Computed values

When CuCrO2 (R-3m) is calculated with revPBE, the cell volume V (hexagonal axes, Z = 3) is 135.8 Å³.
We ran r2SCAN on CuRh2Zn3 (P4/mmm) and found that its unit cell volume is 78.24 Å³ and its number of formula units Z is 1.
We ran PBEsol on ordered Ge0.1Si0.9 (R3m) and found that its unit-cell volume (hexagonal axes, 30 atoms) is 609.0 Å³.
We ran r2SCAN on VS (P63/mmc) and found that its cell volume V (Z = 2) is 62.68 Å³.
We ran PBEsol on Ag2Mg3Sr (P6/mmm) and found that its unit cell volume (6 atoms) is 141.0 Å³.
We ran SOGGA on Bi3Sb2Se (C2/m) and found that its conventional cell volume (Z = 2) is 353.7 Å³.
We ran HSE06 on F3Y (P-3c1) and found that its conventional cell volume (24 atoms) is 277.2 Å³.
We ran PET-OMat-S (machine-learned potential) on ScYN2 (P4mm) and found that its unit cell volume is 158.8 Å³ and its number of formula units Z is 3.
We ran r2SCAN on SiO2 (C2) and found that its unit-cell volume (Z = 8) is 357.4 Å³ and its volume per atom is 14.89 Å³.
When MnO6Se2Tl2 (R-3m) is calculated with r2SCAN, the conventional cell volume (hexagonal axes, 33 atoms) is 539.2 Å³ and the volume per atom is 16.34 Å³.
When Al2Fe6Ga3V (Immm) is calculated with MACE-MPA-0 (machine-learned potential), the cell volume is 289.5 Å³, the number of atoms in the cell is 24 and the volume per atom is 12.06 Å³.
When Cr3VW2 (P4/mmm) is calculated with r2SCAN, the conventional cell volume is 79.15 Å³ and the number of formula units Z is 1.
When HfNbMo2C4 (Pmm2) is calculated with PET-OMAD-S (machine-learned potential), the unit-cell volume (Z = 1) is 86.85 Å³ and the volume per atom is 10.86 Å³.
We ran SCAN on BaHInSn (P3m1) and found that its unit cell volume (4 atoms) is 106.4 Å³.
We ran SevenNet-0+D3(BJ) (machine-learned potential) on CdTe2Zn (R3m) and found that its unit-cell volume (hexagonal axes) is 375.6 Å³, its number of formula units Z is 3 and its volume per atom is 31.30 Å³.
We ran PET-OMAD-S (machine-learned potential) on AlGa2In2P5 (Cm) and found that its cell volume is 442.8 Å³, its number of atoms in the cell is 20 and its volume per atom is 22.14 Å³.
We ran r2SCAN on Ba3FeN5W (Pnma) and found that its volume of the conventional unit cell is 774.4 Å³ and its number of atoms in the cell is 40.
We ran r2SCAN on BaPd3S (Pm-3m) and found that its conventional cell volume (Z = 1) is 105.1 Å³.
When bcc Mo is calculated with r2SCAN+rVV10, the cell volume is 31.05 Å³ and the number of atoms in the cell is 2.
When InAl2P2N (I-4m2) is calculated with LDA, the conventional cell volume is 206.1 Å³ and the number of formula units Z is 2.
When AlB2ScTi (Amm2) is calculated with r2SCAN, the unit cell volume (Z = 2) is 124.0 Å³.
When AgCuIn2Te4 (I-42m) is calculated with r2SCAN+rVV10, the volume of the unit cell (16 atoms) is 504.5 Å³.
We ran r2SCAN+U on LaCoO3 (P-1) and found that its volume of the conventional unit cell (10 atoms) is 114.5 Å³ and its volume per atom is 11.45 Å³.
When Br5CaClLi2Mg (P1) is calculated with PET-MAD-S 1.6+D3(BJ) (machine-learned potential), the cell volume V is 246.4 Å³ and the number of formula units Z is 1.
We ran SG4 on perovskite GeMgO3 (Pnma) and found that its conventional cell volume (Z = 4) is 184.5 Å³.
We ran optPBE-vdW on In3PtZr4 (P4/mmm) and found that its volume of the unit cell is 171.5 Å³ and its number of formula units Z is 1.
When AgBiNi3 (P-6m2) is calculated with MACE-MPA-0 (machine-learned potential), the unit-cell volume (5 atoms) is 82.54 Å³.
We ran PBE+D3(BJ) on HfSSe (P-3m1) and found that its unit cell volume is 275.5 Å³ and its number of formula units Z is 4.
When Ba3Ca3S5Se (Cm) is calculated with r2SCAN, the volume of the conventional unit cell (Z = 2) is 681.7 Å³.
We ran PBEsol on α-PbO2-type GeO2 and found that its volume of the unit cell is 110.8 Å³ and its number of atoms in the cell is 12.
We ran r2SCAN+rVV10 on CuInAlTe4 (P2221) and found that its cell volume V is 1760 Å³ and its number of atoms in the cell is 56.
We ran r2SCAN on Cu2Mg3Pt3 (Immm) and found that its cell volume V is 234.3 Å³ and its number of formula units Z is 2.